First-principles data

With r2SCAN+U, we obtain for Rb2NpBr2Cl4 [I4/mmm] a ΔE_f of -2.1 eV atom⁻¹. Calculations on rhombohedral sodium thallium cerium bromide Na2TlCeBr6 [R3] with r2SCAN+U yield a net spin moment of 0.1 μB per atom. Calculations on orthorhombic Al2GeO5 [Cmcm] with HLE17 yield an effective mass of electrons of 0.52 m_0. Calculations on orthorhombic Ta-Nb-Pt compound TaNb2Pt3 [Pmma] with r²SCAN yield a g(E_F) of 0.44 per eV per atom. With r2SCAN+U, we obtain for CsRbNpO4 [I4mm] an electric field gradient (EFG) V_zz at cesium nuclei of -1.95 ×10²¹ V/m², a η_Q(Cs) of 0.00, a magnitude of C_Q(Cs) of 0.162 MHz, a highest pure quadrupole resonance frequency of cesium of 0.035 MHz, an electric field gradient (EFG) V_zz at rubidium nuclei of 0.96 ×10²¹ V/m² and a η_Q(Rb) of 0.00. With r²SCAN, we obtain for monoclinic GeNb2O6 [Cc] a shear modulus μ of 61.3 GPa, a modulus of elasticity of 155 GPa, a Poisson ratio of 0.27, a density of 5.14 g/cm^3, a hydrostatic bulk modulus of 109 GPa and an elastic anisotropy index Aᵁ of 0.30. With DD-RSH-CAM, we obtain for F substituting for O in tetragonal Ge3O4 [P42/mbc] (Wyckoff site 8g, x = 0.33, y = 0.83, z = 0.25) a (1+/1-) level relative to the valence band maximum of 2.58 eV and a (1+/1-) level's depth below the conduction band minimum of 1.29 eV. Calculations on monoclinic SrYb4Si5O17 [P21/m] with r²SCAN yield an electric field gradient (EFG) V_zz at strontium nuclei of 7.05 ×10²¹ V/m², a η_Q(Sr) of 0.60, a magnitude of C_Q(Sr) of 52.0 MHz and a highest pure quadrupole resonance frequency of strontium of 8.40 MHz. Calculations on La8MgNi2Al [Imm2] with r²SCAN yield a La 5d electron count per atom (filled states) of 2.3, a DOS-weighted average of E − E_F over occupied La 5d states of -1.32 eV, a La 4f electron count per atom (filled states) of 0.1, a DOS-weighted average of E − E_F over occupied La 4f states of -1.11 eV, a Ni 3d electron count per atom (filled states) of 8.8 and a DOS-weighted average of E − E_F over occupied Ni 3d states of -2.10 eV. Calculations on K3YU2S6 [C2/m] with HSE yield a calculated bandgap of 0.7 eV. Calculations on monoclinic barium protactinium zinc phosphide BaPaZnP3 [P21/m] with r2SCAN+rVV10 shifted to the HSE06 gap yield a principal refractive index at 589 nm (axis inclined 26° to c) of 3.53, a b-axis refractive index at 589 nm of 4.53 and a refractive index at 589 nm for light polarized at 41° to a of 4.41. With r2SCAN+rVV10, we obtain for monoclinic lanthanum magnesium gold telluride LaMgAuTe3 [P21/m] an electron effective mass in a direction tilted 2 degrees from the a axis of 0.16 m_0, an effective electron mass in the b direction of 0.19 m_0 and an electron effective mass in a direction tilted 2 degrees from the perpendicular to the ab plane of 4.1 m_0.